{"formula": "thiospinel MnSc2S4", "xc": "r2SCAN and PBEsol+U", "highest infrared-active longitudinal optical mode frequency [cm⁻¹]": 389}
{"formula": "Bi1 La1 Pd1", "sg": "F-43m", "xc": "r2SCAN and r2SCAN+rVV10", "highest infrared-active longitudinal optical mode frequency [cm⁻¹]": 138}
{"formula": "Mn2SiO3(OH)2·H2O", "sg": "Pca2_1", "xc": "r2SCAN+U+rVV10 and HSE06", "highest infrared-active longitudinal optical mode frequency [cm⁻¹]": 3720}
{"formula": "zircon-type terbium vanadate", "xc": "r2SCAN meta-GGA", "highest infrared-active longitudinal optical mode frequency [cm⁻¹]": 968}
{"formula": "Ca1 Ir1 O6 Pd1", "sg": "P-31c", "xc": "r2SCAN and HSE06", "highest infrared-active longitudinal optical mode frequency [cm⁻¹]": 685}
{"formula": "KTbGeS4", "sg": "P21", "xc": "r2SCAN and r2SCAN+rVV10", "highest infrared-active longitudinal optical mode frequency [cm⁻¹]": 447}
{"formula": "quartz-type boron phosphate", "xc": "r2SCAN meta-GGA", "highest infrared-active longitudinal optical mode frequency [cm⁻¹]": 1305}
{"formula": "La1 O12 Y7", "sg": "C2/c", "xc": "r2SCAN meta-GGA", "highest infrared-active longitudinal optical mode frequency [cm⁻¹]": 614}